DFT results

PET-OMat-S (machine-learned potential) run on trigonal NbPb2SbTe6 (space group P-3m1) finished: volume of the unit cell = 363.1 Å³, number of formula units Z = 1, volume per atom = 36.31 Å³
PET-OMat-S (machine-learned potential) run on monoclinic NaO2V (space group C2/m) finished: volume of the unit cell (8 atoms) = 88.57 Å³
PBE+D3(BJ) run on monoclinic Mo3NbS8 (space group Pm) finished: volume of the unit cell = 213.0 Å³, number of formula units Z = 1
r2SCAN meta-GGA run on tetragonal AlMo2Rh (space group I4/mmm) finished: volume of the unit cell = 117.3 Å³, number of formula units Z = 2